Calculated properties

formula & symmetry & case & method & remark & computed energy band gap [eV] & lab value \\
\hline
SnGeTe2 & R3m & - & r2SCAN+rVV10 & - & 0.43 & - \\
ordered Sr$_{0.5}$Ca$_{0.5}$O & P4/mmm, No. 123 & - & HSE06 hybrid DFT & - & 4.92 & - \\
In$_3$GaTe$_2$SeS & P3m1, No. 156 & (1+1) SL & HSE06@PBE & doubtful: a single step from semilocal orbitals may not be sound here & 0.50 & - \\
Li$_2$CdGeTe$_4$ & I$\bar{4}$, No. 82 & - & TASK & - & 1.82 & - \\
silver chromium disulfide (AgCrS$_2$) & R3m, No. 160 & ferromagnetic order & DFT (PBE) & - & 0.81 & - \\
cesium tetrachloromercurate (Cs$_2$HgCl$_4$) & I4/mmm, No. 139 & - & HSE06 hybrid DFT & - & 2.53 & - \\
lithium iodide (LiI) & P6$_3$/mmc, No. 194 & - & PBE+D3(BJ) & - & 4.43 & LiI (rock salt, Fm-3m): band gap 6.1 eV (mostly low-temperature values) \\
ordered Ga$_{0.5}$Al$_{0.5}$N & P4/mmm, No. 123 & - & r2SCAN meta-GGA & - & 1.69 & - \\